DFT results

Q: What does LAK give for Si2CSn (Fmm2, #42)?
A: The cell volume is 305.7 Å³ and the number of formula units Z is 4.

Task: estimate the r2SCAN result for Na2Li2CaP2 (R-3m).
Answer: cell volume V (hexagonal axes) 409.3 Å³, number of formula units Z 3 and volume per atom 19.49 Å³

Task: estimate the r2SCAN result for Li2Hg2In (P4/mbm).
Answer: conventional cell volume (10 atoms) 200.0 Å³

Q: What does HSE06 give for GaAsO4 (C2221, #20)?
A: The cell volume V (Z = 4) is 379.6 Å³.